formula, symmetry, theory, result
Mn2Zr, "R-3m, #166", r2SCAN, cell volume (hexagonal axes) 298.1 Å³; number of formula units Z 6; volume per atom 16.56 Å³
LuWO4, P2/c, r2SCAN+rVV10, unit cell volume 139.6 Å³; number of atoms in the cell 12; volume per atom 11.63 Å³
AlLuO8Ta2, "P2/m, #10", PET-OMAD-S (machine-learned potential), unit cell volume 138.4 Å³; number of formula units Z 1; volume per atom 11.54 Å³
NaPbSb, "F-43m, #216", MACE-MPA-0 (machine-learned potential), volume of the conventional unit cell (12 atoms) 414.7 Å³